Computed values

r2SCAN meta-GGA predicts that Pb2SnTa9 (C2/m, monoclinic) has a unit cell volume of 453.4 Å³ and a number of formula units Z of 2.
GAM predicts that TiAg3KSe4 (P-43m, cubic) has a unit cell volume (9 atoms) of 287.7 Å³.
r²SCAN+rVV10 predicts that LiSiBO4 (R-3, rhombohedral) has a unit cell volume (hexagonal axes) of 1961 Å³ and a number of formula units Z of 18.
r2SCAN meta-GGA gives V2TaTiC4 (I4/mmm, tetragonal) a unit cell volume of 157.4 Å³, a number of atoms in the cell of 16 and a volume per atom of 9.840 Å³.
r2SCAN meta-GGA predicts that AgCu7 (I4/mmm) has a unit cell volume (Z = 2) of 195.0 Å³.
DFT (PBEsol) gives CuAlO2 (R-3m) a unit cell volume (hexagonal axes, 12 atoms) of 110.6 Å³.
MACE-MPA-0 (machine-learned potential) predicts that HgCd3Ti4 (I4/mmm, tetragonal) has a unit cell volume of 298.2 Å³ and a number of formula units Z of 2.
r2SCAN meta-GGA predicts that Rh2Y4N (Fd-3m, cubic) has a unit cell volume of 2228 Å³ and a number of formula units Z of 16.
DFT (PBEsol) gives HfTeH2 (Pmn21, orthorhombic) a unit cell volume of 106.3 Å³ and a number of atoms in the cell of 8.
MACE-MPA-0 (machine-learned potential) gives CaMg5Ag2 (Immm) a unit cell volume (16 atoms) of 378.2 Å³.
DFT (PBEsol) predicts that InAl4P4N (R3m) has a unit cell volume (hexagonal axes) of 577.0 Å³ and a number of formula units Z of 3.
GFN1-xTB (tight binding) predicts that RhCu11 (C2/m) has a unit cell volume of 332.2 Å³, a number of atoms in the cell of 24 and a volume per atom of 13.84 Å³.
HSE06+D3(BJ) predicts that H3F2 (P1, triclinic) has a unit cell volume of 128.4 Å³, a number of atoms in the cell of 10 and a volume per atom of 12.84 Å³.
DFT (PBEsol) predicts that Sn3TeSe3 (P21/m, monoclinic) has a unit cell volume of 408.9 Å³, a number of formula units Z of 2 and a volume per atom of 29.21 Å³.
PET-MAD-S 1.6 (machine-learned potential) gives SnCdS2 (P-6m2, hexagonal) a unit cell volume (4 atoms) of 106.7 Å³.
HSE06 hybrid DFT gives BaPt2P (I41/amd) a unit cell volume (16 atoms) of 418.9 Å³.
r²SCAN+rVV10 gives Zr2VTaSe8 (P-1, triclinic) a unit cell volume (Z = 1) of 286.7 Å³.
rSCAN gives Li2RbKI4 (Amm2, orthorhombic) a unit cell volume of 626.1 Å³, a number of formula units Z of 2 and a volume per atom of 39.13 Å³.
DFT (PBEsol) predicts that Ni2PtFe (I4/mmm, tetragonal) has a unit cell volume (8 atoms) of 95.58 Å³.
GFN1-xTB (tight binding) gives Si7Ge9 (P3m1, trigonal) a unit cell volume of 372.4 Å³ and a number of formula units Z of 1.
r2SCAN meta-GGA gives SrW4Ge (Pmma) a unit cell volume (Z = 8) of 973.4 Å³.
r²SCAN+D3(BJ)-ATM gives Zr2S3O (Pmc21, orthorhombic) a unit cell volume (Z = 2) of 190.5 Å³.
r2SCAN meta-GGA predicts that Ag3Au2 (C2/m, monoclinic) has a unit cell volume of 173.7 Å³ and a number of formula units Z of 2.
DFT (PBEsol) gives Cu2NiSr (R-3m, rhombohedral) a unit cell volume (hexagonal axes) of 223.0 Å³ and a number of atoms in the cell of 12.
DFT (PBEsol) predicts that Au10Ag2Cu21Pd3 (C2/m, monoclinic) has a unit cell volume (72 atoms) of 974.2 Å³ and a volume per atom of 13.53 Å³.
r2SCAN meta-GGA gives Ce2PH2I (P-3m1, trigonal) a unit cell volume (6 atoms) of 124.9 Å³ and a volume per atom of 20.82 Å³.
DFT (PBE) gives cubic bismuth trifluoride a unit cell volume of 193.2 Å³ and a number of atoms in the cell of 16.
GFN1-xTB (tight binding) predicts that Al4As3Sb (Amm2, orthorhombic) has a unit cell volume of 361.3 Å³, a number of atoms in the cell of 16 and a volume per atom of 22.58 Å³.
r2SCAN meta-GGA predicts that AlHfSc2N (P4/mmm, tetragonal) has a unit cell volume of 84.50 Å³ and a number of formula units Z of 1.
r2SCAN meta-GGA gives Ga2BaSi4 (Cmc21, orthorhombic) a unit cell volume of 598.9 Å³ and a number of formula units Z of 4.
DFT (PBEsol) predicts that CdGaAlSe4 (I-4) has a unit cell volume of 354.7 Å³, a number of atoms in the cell of 14 and a volume per atom of 25.34 Å³.
r2SCAN meta-GGA gives V13O14 (P-1) a unit cell volume (27 atoms) of 269.7 Å³ and a volume per atom of 9.990 Å³.